First-principles data

We ran r2SCAN meta-GGA on Co5HfSc4 in P4/mmm and found that its electric field gradient Vzz at Hf is 4.31 ×10²¹ V/m², its hafnium electric field gradient (EFG) asymmetry parameter is 0.00, its Hf quadrupolar coupling magnitude is 352 MHz and its highest zero-field quadrupole resonance frequency of the Hf nuclei is 75.3 MHz.
When CuLa2LiO2S2 in P-4m2 is calculated with r2SCAN meta-GGA, the calculated minimum vertical gap between the valence and conduction bands is 2.42 eV.
We ran r2SCAN with HSE06 band edges on Cr substituting for Sn in SnSr2O4 in Cmce (in the growth that favours it most) and found that its charge-state +2 formation energy (EF at the VB maximum) is -2.35 eV, its charge-state +1 formation energy (EF at the VB maximum) is -1.39 eV, its charge-state 0 formation energy (EF at the VB maximum) is 0.28 eV and its charge-state -1 formation energy (EF at the VB maximum) is 2.77 eV.
When RuNiRbBr6 in P312 is calculated with r2SCAN+U+rVV10, the atomic volume is 31.3 Å^3/atom.
We ran r2SCAN meta-GGA on ZnRb2H4 in Pnma and found that its hole Fröhlich parameter αh is 6.28 and its average ħω_LO is 49 meV.
When Al5Sb3Se3 in Pmm2 is calculated with r2SCAN+rVV10 and r2SCAN (remark: signs depend on the cell's orientation), the d15 is -5.6 pC/N, the d24 is -7.2 pC/N, the d31 is -1.0 pC/N, the d32 is 0.2 pC/N and the d33 is 0.1 pC/N.
When Cd3HgS4 in P-43m is calculated with r2SCAN+rVV10, the calculated density is 5.50 g/cm3, the decomposition energy ΔEd (compound minus competing phases) is 15 meV per atom and the atomisation energy per atom is 2.75 eV atom⁻¹.
When ScMnSn in P-62m is calculated with r2SCAN meta-GGA, the dNN(Mn–Sn) is 2.72 Å and the dNN(Sc–Sn) is 3.00 Å.
We ran r2SCAN meta-GGA on Mg3Ta2O8 in Cmce and found that its electron mass parallel to the a-axis is 0.43 mₑ, its me*[001] is 0.50 mₑ and its b-axis electron effective mass is 0.66 mₑ.
When hydrogen at an interfacial interstitial position in the TiSi(001)/Si(111) contact (1.95×10¹⁴ per cm²) is calculated with r2SCAN meta-GGA (remark: the contact is strongly strained; an idealized interface; this method failed its lab check), the ΔE (main interface site → interstitial site in Si interior) is 1.36 eV, the energy difference, interfacial interstitial minus principal interface site is 0.00 eV and the energy of the interstitial configuration in the interior of the TiSi layer, measured from the primary interface site is -0.01 eV.
When Cu3Cr in I4/mmm is calculated with mBEEF (remark: not the ground state), the D(E) averaged from about 0.2 eV below to about 0.2 eV above EF is 0.315 states/eV per atom, the spin polarization ratio near the Fermi energy is 3.36 % and the maximum local spin moment is 3.665 μ_B.
We ran RPBE on NiP in Cmc21 (remark: +2.74 eV on another face) and found that its DFT (RPBE) adsorption energy for C* is 3.03 eV.
We ran HSE06 hybrid DFT on SnHf2 in Cmmm (-1% biaxial strain in the (100) plane) (remark: without LO-TO splitting) and found that its maximum zone-center phonon frequency (no LO-TO splitting) is 180 1/cm.
When Ni2ZrY in P21/m is calculated with r2SCAN meta-GGA, the R(450 nm) is 53 %, the R(550 nm) is 54 %, the R(633 nm) is 55 % and the R(650 nm) is 55 %.
We ran r2SCAN+rVV10 on MnBa2S4 in I4/mmm and found that its μ_0M_s is 0.21 T and its spin polarisation at the Fermi level is 68 %.
We ran r2SCAN meta-GGA on InScY2 in Imm2 and found that its resistivity–mean free path product along the worst axis is 23.3 ×10⁻¹⁶ Ω m².
We ran r2SCAN meta-GGA on Zn at a substitutional site in Si and found that its charge-state transition level (0/−) referenced to the VBM is 0.18 eV and its charge-state transition level (−/2−) referenced to the VBM is 0.45 eV. Measurements on Si (Fd-3m) find a defect level above the valence band of 0.55 eV (for Zn, 300 K, acceptor) and a defect level above the valence band of 617 meV (single crystal, for Zn, double acceptor, -/2- transition, thermal activation energy, capacitance and current transients).
We ran r2SCAN meta-GGA on Pt2Pd3La in P6/mmm and found that its shear elastic modulus is 56.3 GPa, its elastic modulus (E) is 151 GPa, its transverse contraction ratio is 0.34, its calculated density is 12.6 g/cm3, its bulk modulus under hydrostatic loading is 157 GPa and its universal anisotropy index A^U is 0.28.
We ran r2SCAN meta-GGA on Pt3IrLa6 in P21/c and found that its density of states at the Fermi level with spin-orbit coupling is 0.79 per eV per atom and its cohesive energy per atom with spin-orbit coupling (SOC) is 5.43 eV atom⁻¹.
We ran DFT (PBEsol) on AgRe2B3 in P-3m1 and found that its calculated bandgap energy is 0.00 eV.
When Ba6Al12O25 in C2 is calculated with r2SCAN meta-GGA, the magnetization M is 0.00 μ_B/atom.
We ran r2SCAN meta-GGA on Cu2PtRh in C2/m and found that its magnetization M is 0.00 μ_B/atom.
When AuCsSe2 in Cmcm is calculated with r2SCAN+rVV10, the distance to the convex hull is 65 meV per atom, the atomisation energy per atom is 3.15 eV atom⁻¹, the calculated density is 5.00 g/cm3 and the ΔEf with SOC is -0.657 eV atom⁻¹.
We ran r2SCAN meta-GGA on LaCoIr in C2/m and found that its shear elastic modulus is 38.4 GPa, its elastic modulus (E) is 105 GPa, its transverse contraction ratio is 0.36, its calculated density is 11.9 g/cm3, its bulk modulus under hydrostatic loading is 126 GPa and its universal anisotropy index A^U is 0.75.
We ran r2SCAN meta-GGA on Fe7Zr4Ge6 in Im-3m and found that its mean Bader atomic volume of zirconium is 13.8 Å³, its mean Bader atomic volume of iron is 13.2 Å³ and its mean Bader atomic volume of germanium is 18.2 Å³.
When Ga5NAs2Sb2 in R3m is calculated with MACE-MPA-0 (machine-learned potential), the atomic volume is 23.8 Å^3/atom.
When Sr2NiAl in R3m is calculated with r2SCAN meta-GGA, the lowest zone-center optical phonon frequency (negative if imaginary) is 65.20 1/cm.
When TmPt2Si in Pnma is calculated with r2SCAN meta-GGA, the superconducting gap Δ neglecting 4f magnetic moments is 0.043 meV, the London penetration depth λL without 4f magnetic moments is 78 nm, the ξ (no 4f moments) is 1400 nm, the phonon-enhanced Sommerfeld coefficient is 4.7 mJ/(K² mol of formula units), the density of states at the Fermi level for both spins is 0.35 per eV per atom and the plasma energy ħω_p is 3.0 eV.
We ran r2SCAN+rVV10 on Sn substituting for Ga in GaCoFe4 in P4/mmm (1 in 4) and found that its D(E) averaged from about 0.4 eV below to about 0.4 eV above EF is 0.589 states/eV per atom, its spin polarization ratio near the Fermi energy is -47.96 %, its M_tot per cell is 48.84 μ_B and its maximum local spin moment is 2.928 μ_B.
We ran r2SCAN meta-GGA on a neutral missing Zn atom in 6H-perovskite ZnBa3Sb2O9 (Zn-rich) and found that its formation enthalpy is 6.83 eV.
When IrY3Ca in P21/m is calculated with r2SCAN meta-GGA, the electric field gradient Vzz at Ca is -1.14 ×10²¹ V/m², the calcium electric field gradient (EFG) asymmetry parameter is 0.26, the Ca quadrupolar coupling magnitude is 1.12 MHz and the highest zero-field quadrupole resonance frequency of the Ca nuclei is 0.238 MHz.
When HgIn (10-14) on top of Ca3WO6 (001) is calculated with r2SCAN+rVV10 with HSE06 band edges (remark: this method failed a lab check: a barrier's change between two metals on one substrate), the barrier height ΦBn is 0.89 eV and the barrier height ΦBp is 3.73 eV.